Calculated properties

Q: What does HSE give for KCu3Se2 (P-3m1)?
A: The unit-cell volume is 163.2 Å³, the number of formula units Z is 1 and the volume per atom is 27.20 Å³.

Q: What does r²SCAN give for Ac1 Ga1 O6 W1 (P312)?
A: The unit cell volume is 124.5 Å³ and the number of formula units Z is 1.

Task: estimate the r²SCAN result for Be3 H1 Ni4 (I-4m2).
Answer: unit cell volume (16 atoms) 131.2 Å³

Task: estimate the MACE-MPA-0 (machine-learned potential) result for Pb2BiTaO6 (P4/mmm).
Answer: volume of the unit cell (10 atoms) 156.3 Å³

Task: estimate the AM05+U result for Ba2 O6 Sn1 Ti1 (Fm-3m).
Answer: cell volume V (Z = 4) 537.8 Å³

Q: What does r²SCAN give for Ag1 Cu2 Pt1 (Cmmm)?
A: The unit cell volume (8 atoms) is 110.3 Å³.

Task: estimate the r²SCAN result for F6 Si1 Tl2 (R-3m).
Answer: unit cell volume (hexagonal axes, 54 atoms) 862.9 Å³

Q: What does r2SCAN+rVV10 give for F8 Pb1 Pt1 (C2)?
A: The unit cell volume (Z = 2) is 253.6 Å³.

Task: estimate the r²SCAN result for K2LiFeH6 (Fm-3m).
Answer: cell volume V (40 atoms) 457.6 Å³

Q: What does GGA-PBE give for HgBe3S4 (Cm)?
A: The unit-cell volume is 276.3 Å³, the number of atoms in the cell is 16 and the volume per atom is 17.27 Å³.

Task: estimate the GGA-PBE result for Si1 Sn1 (Imm2).
Answer: unit cell volume 333.5 Å³ and number of formula units Z 6

Q: What does r²SCAN give for Mo3 Ru4 Ti1 (I4/mmm)?
A: The unit cell volume is 235.0 Å³ and the number of formula units Z is 2.